crystal & symmetry & method & result \\
\hline
yttrium oxyborate & #36 & r2SCAN & maximum longitudinal piezoelectric coefficient e33* 0.93 C m⁻²; maximum longitudinal piezoelectric coefficient d33* 4.9 pC/N; highest shear-mode piezoelectric charge coefficient 8.8 pC/N; magnitude of dh 4.9 pC/N; piezoelectric voltage constant g33 maximized over crystal orientation 37.9 mV m/N; max. thickness-mode k² 2.7 % \\
CsAs4F13 & #82 & r2SCAN & maximum longitudinal piezoelectric coefficient e33* 0.48 C m⁻²; magnitude of dh 0.0 pC/N; piezoelectric voltage constant g33 maximized over crystal orientation 373 mV m/N; max. thickness-mode k² 9.6 %; maximum TSM electromechanical coupling k² 25.1 %; maximum effective transverse piezoelectric coefficient e31,f 0.63 C m⁻² \\
CrSnGeO6 & P42nm & r2SCAN+U and HSE06 & maximum longitudinal piezoelectric coefficient e33* 1.04 C m⁻²; maximum longitudinal piezoelectric coefficient d33* 14.7 pC/N; highest shear-mode piezoelectric charge coefficient 38.3 pC/N; magnitude of dh 0.2 pC/N; piezoelectric voltage constant g33 maximized over crystal orientation 61.0 mV m/N; max. thickness-mode k² 1.7 % \\
RbBe2B2O4(BO3) & #31 & r2SCAN & maximum longitudinal piezoelectric coefficient e33* 0.18 C m⁻²; maximum longitudinal piezoelectric coefficient d33* 1.6 pC/N; highest shear-mode piezoelectric charge coefficient 5.4 pC/N; magnitude of dh 1.5 pC/N; piezoelectric voltage constant g33 maximized over crystal orientation 33.0 mV m/N; max. thickness-mode k² 0.4 % \\
BaB5O7F3 & #36 & r2SCAN & maximum longitudinal piezoelectric coefficient e33* 0.32 C m⁻²; highest shear-mode piezoelectric charge coefficient 8.8 pC/N; piezoelectric voltage constant g33 maximized over crystal orientation 159 mV m/N; maximum effective transverse piezoelectric coefficient e31,f 0.24 C m⁻²; energy harvesting figure of merit in the optimum orientation 1.2 GPa \\